First-principles data

crystal	space group	theory	Pt 5d orbital occupancy per atom	DOS-weighted average of E − EF over occupied Pt 5d states [eV]
VFeNiPt	#119	r2SCAN	8.9	-4.48